Computed values

## Sn (Pa-3), (110) surface, 6.4 Å film
DFT-r2SCAN results
remark: doubtful: the cells may differ in a second way, such as a distortion that only some of them made, so their differences needn't come from the stated change
work function: 4.3 eV
lab value: Sn (phase not stated): work function = 4.42 eV (polycrystal, not well substantiated, contact potential difference)

## ZrNiGe (Pnma), (101) surface, ending in Ge over Zr
DFT-r2SCAN results
work function: 3.5 eV

## Ni₂CuAl₅ (R3m), (112̄0) slab, 5.6 Å thick
OFR2 results
work function: 4.3 eV

## alpha-ThSi2-type LaGe2 (I41/amd), (105) surface, ending in Ge over La, Ge and Ge
DFT-r2SCAN results
work function: 3.6 eV

## PdO₂ (Pnnm), (110) slab
r2SCAN+rVV10 results
work function: 7.5 eV

## Ag₂MnAlSe₄ (I4̄), (101) slab, outermost layer half a layer of Ag, subsurface Se and Mn
r2SCAN+rVV10 results
work function: 5.7 eV

## Hf₃RhPd₂Al₃ (P6̄2m), (101̄0) slab, 6.2 Å thick
mBEEF results
work function: 3.8 eV

## Pd₂Te₂SeS, Br-for-Se substitution in a sheet, 1 of 4 replaced
optB88-vdW results
remark: doubtful
work function: 6.1 eV

## Ca2Mn3CuGe4 (P-4m2), (001) surface, ending in Ge over 2 Mn
DFT-r2SCAN results
work function: 5.1 eV

## Lu₂Fe₃Al (R3̄m), (213̄1) slab
DFT-r2SCAN results
work function: 3.4 eV

## SrCu₂Ga₈ (I4/mmm), (101) slab
DFT-r2SCAN results
work function: 3.6 eV

## LaPt₄In (F4̄3m), (111) slab, outermost layer 3 Pt, subsurface In
DFT-r2SCAN results
work function: 4.7 eV

## HfTaS₂TeSe, sheet
r2SCAN+rVV10 results
work function: 4.9 eV

## B2 ScIr (Pm-3m), (111) surface
DFT-r2SCAN results
work function: 3.8 eV

## CaCu5-type SrCu₅, (0001) slab, outermost layer SrCu₂, subsurface 3 Cu
DFT-r2SCAN results
work function: 2.8 eV

## Zr₂InAl (Pmmm), (110) slab, 10.0 Å thick
DFT-HSE06 results
work function: 4.2 eV